DFT results

Calculations on Ta3Ti2Tl3 (space group Amm2, No. 38) with DFT-PBEsol yield a cell volume V of 298.9 Å³ and a number of atoms in the cell of 16.

With DFT-r2SCAN, we obtain for EuYBiAuO6 (space group P-1, No. 2) a volume of the conventional unit cell of 287.4 Å³ and a number of formula units Z of 2.

Calculations on D03-ordered Fe3Al with HISS (remark: doubtful: the cells may be in different spin or electronic states, so their differences needn't come from the stated change) yield a cell volume V (16 atoms) of 204.3 Å³ and a volume per atom of 12.77 Å³.

With DFT-r2SCAN, we obtain for CaAs2O6 (space group P63/mcm, No. 193) a conventional cell volume of 208.1 Å³, a number of atoms in the cell of 18 and a volume per atom of 11.56 Å³.

With DFT (LDA), we obtain for Cd2Sn2SSe2Te (space group Pmm2) a cell volume of 194.0 Å³ and a number of atoms in the cell of 8.

Calculations on ZnO2 (space group Pa-3) with PET-OMat-S (machine-learned potential) yield a cell volume of 121.7 Å³ and a number of formula units Z of 4.

Calculations on C5H4N2O3Se2 (space group P-1, No. 2) with rVV10 yield a cell volume of 376.1 Å³, a number of formula units Z of 2 and a volume per atom of 11.75 Å³.

Calculations on LiLa2CoO6 (space group P21/c, No. 14) with DFT-r2SCAN yield a unit cell volume (20 atoms) of 222.2 Å³ and a volume per atom of 11.11 Å³.

With MACE-MPA-0 (machine-learned potential), we obtain for HfNbSiO6 (space group Imm2, No. 44) a conventional cell volume (Z = 2) of 175.8 Å³ and a volume per atom of 9.767 Å³.

With DFT-PBEsol, we obtain for CuAl2Se3I (space group Cm, No. 8) a cell volume V of 345.4 Å³, a number of atoms in the cell of 14 and a volume per atom of 24.67 Å³.

With PBE+D3(BJ), we obtain for Al4TeSeS2 (space group P3m1) a unit cell volume of 193.9 Å³ and a number of atoms in the cell of 8.

Calculations on WP2 (space group C2/m) with DFT-PBEsol yield a volume of the unit cell of 173.1 Å³, a number of atoms in the cell of 12 and a volume per atom of 14.42 Å³.